Ba0.5Sr0.5Zr0.25Ge0.75O3–NaTaO3 heterointerface, (001) orientation, at the in-plane lattice constant of Ba0.5Sr0.5Zr0.25Ge0.75O3 by a dielectric-dependent hybrid + SOC → hole barrier from the first layer into the second 0.315 eV, calculated first layer's gap 4.265 eV, calculated second layer's gap 4.309 eV
PbSnO3–PbZrO3 heterointerface, (001) orientation, at the in-plane lattice constant of PbSnO3 by a dielectric-dependent hybrid + SOC → hole barrier from the first layer into the second -0.291 eV, calculated first layer's gap 3.003 eV, calculated second layer's gap 3.475 eV
Ba0.5Sr0.5Hf0.25Sn0.75O3–BaZrO3 heterointerface, (001) orientation, at the in-plane lattice constant of Ba0.5Sr0.5Hf0.25Sn0.75O3 by a dielectric-dependent hybrid + SOC → hole barrier from the first layer into the second -0.182 eV, calculated first layer's gap 4.963 eV, calculated second layer's gap 5.291 eV
SrxCa1−xZrO3 (x = 0.5)–SrxCa1−xSnO3 (x = 0.5) heterointerface, (001) orientation, at the in-plane lattice constant of Ba0.5Pb0.5TiO3 by a dielectric-dependent hybrid + SOC → hole barrier from the first layer into the second 0.286 eV, calculated first layer's gap 5.934 eV, calculated second layer's gap 4.775 eV
PbTiO3/YScO3 on K0.5Ag0.5TaO3(001) by a dielectric-dependent hybrid + SOC → hole barrier from the first layer into the second 1.113 eV, calculated first layer's gap 2.428 eV, calculated second layer's gap 6.659 eV
SrZrO3–LaScO3 heterointerface, (001) orientation, at the in-plane lattice constant of SrZrO3 by a dielectric-dependent hybrid + SOC → hole barrier from the first layer into the second -0.545 eV, calculated first layer's gap 5.925 eV, calculated second layer's gap 6.090 eV
LaxY1−xScO3 (x = 0.5)–BiLuO3 heterointerface, (001) orientation, at the in-plane lattice constant of SrZr0.75Ti0.25O3 by a dielectric-dependent hybrid + SOC → hole barrier from the first layer into the second -1.042 eV, calculated first layer's gap 6.169 eV, calculated second layer's gap 3.555 eV
β-(AlxGa1−x)2O3 (x = 0.375)–β-(AlxGa1−x)2O3 (x = 0.25) heterointerface, (−201) orientation, at the in-plane lattice constant of β-Ga2O3 by a dielectric-dependent hybrid + SOC (remark: this method failed a lab check: barrier for holes) → hole barrier from the first layer into the second -0.087 eV
GaN/Al0.1875Ga0.8125N on ZnO(0001) by HSE06 + SOC (remark: this method failed a lab check: barrier for holes) → hole barrier from the first layer into the second 0.109 eV
β-(AlxGa1−x)2O3 (x = 0.75)–β-(AlxGa1−x)2O3 (x = 0.375) heterointerface, (001) orientation, at the in-plane lattice constant of β-Al1.5Ga0.5O3 by a dielectric-dependent hybrid + SOC (remark: this method failed a lab check: barrier for holes) → hole barrier from the first layer into the second -0.189 eV
SrHfxSn1−xO3 (x = 0.75)–LaLuO3 heterointerface, (001) orientation, at the in-plane lattice constant of SrHf0.75Sn0.25O3 by a dielectric-dependent hybrid + SOC → hole barrier from the first layer into the second -0.966 eV, calculated first layer's gap 6.666 eV, calculated second layer's gap 6.581 eV
InP0.625Sb0.375/CdSe on InP0.4375Sb0.5625(110) by HSE06 + SOC → hole barrier from the first layer into the second 0.974 eV, calculated first layer's gap 0.214 eV, calculated second layer's gap 1.238 eV
Zn0.9375Cd0.0625S0.25Se0.75–InxAl1−xP (x = 0.25) heterointerface, (110) orientation, at the in-plane lattice constant of GaAs0.5P0.5 by HSE06 + SOC → hole barrier from the first layer into the second -0.222 eV, calculated first layer's gap 2.42 eV, calculated second layer's gap 2.16 eV
LaxBi1−xLuO3 (x = 0.5)–SrZrO3 heterointerface, (001) orientation, at the in-plane lattice constant of La0.5Bi0.5LuO3 by a dielectric-dependent hybrid + SOC → hole barrier from the first layer into the second 1.02 eV, calculated first layer's gap 3.99 eV, calculated second layer's gap 5.86 eV
Sr0.5Pb0.5Hf0.25Sn0.75O3–SrHfxSn1−xO3 (x = 0.75) heterointerface, (001) orientation, at the in-plane lattice constant of NdScO3 by a dielectric-dependent hybrid + SOC → hole barrier from the first layer into the second 1.117 eV, calculated first layer's gap 4.319 eV, calculated second layer's gap 6.802 eV
GaAs–Al0.0625Ga0.9375P0.6875Sb0.3125 heterointerface, (001) orientation, at the in-plane lattice constant of GaAs by HSE06 + SOC → hole barrier from the first layer into the second -0.153 eV, calculated first layer's gap 1.304 eV, calculated second layer's gap 1.461 eV
In0.125Ga0.875N/GaN on Al0.375Ga0.625N(10−10) by HSE06 + SOC (remark: this method failed a lab check: barrier for holes) → hole barrier from the first layer into the second 0.136 eV
Ge–InxGa1−xAs (x = 0.3125) heterointerface, (110) orientation, at the in-plane lattice constant of Ge by HSE06 + SOC → hole barrier from the first layer into the second 0.393 eV, calculated first layer's gap 0.716 eV, calculated second layer's gap 0.903 eV